First-principles data

| Compound | Symmetry | System | Theory | Remark | Result |
|---|---|---|---|---|---|
| FeAlSi | I4mm | - | r2SCAN | - | average volume of iron atoms by Bader partitioning 14.8 Å³; average volume of aluminum atoms by Bader partitioning 5.3 Å³; average volume of silicon atoms by Bader partitioning 16.0 Å³ |
| LaScGe₂O₇ | C2 | holes | HSE06+SOC | - | thermoelectric power (TEP) at 900 K with doping of 1e+18 per cubic centimetre 811 μV/K; thermoelectric power (TEP) at 900 K with doping of 1e+19 per cubic centimetre 613 μV/K; thermoelectric power (TEP) at 900 K with doping of 1e+20 per cubic centimetre 414 μV/K; thermoelectric power (TEP) at 900 K with doping of 1e+21 per cubic centimetre 219 μV/K |
| Ti₂Ta₂C₃ | C2/m | - | r2SCAN | - | average interband contribution to Im(ε) in the 800–2500 nm range 37 |
| Rh₄Ir₄Pt | I4/mmm | - | r2SCAN | - | shear modulus 185 GPa; Young's modulus 467 GPa; ν 0.26; crystallographic density Dx 18 g/cm3; bulk modulus B 324 GPa; universal elastic anisotropy (AU) 0.20 |
| LaScO₃ | P6₃/mmc | - | r2SCAN | has imaginary modes; without LO-TO splitting | highest optical phonon frequency at Γ 696 cm^-1 |
| La₄CoSb₂ | I4/mmm | - | r²SCAN+rVV10 | - | σ_abs/V for a small spherical nanoparticle in water at λ = 400–700 nm 14 μm²/μm³; σ_abs/V for a small spherical nanoparticle in water at λ = 700–1350 nm 7.7 μm²/μm³ |
| TaNb₂Si₆ | C222 | - | r2SCAN | - | colour parameter L* 77; a* (CIELAB colour) -3; b* coordinate in CIELAB colour space -2; chroma C* 4 |
| CoPd6Cu5 | Immm | - | r2SCAN | - | average volume per atom 13 Å³/atom |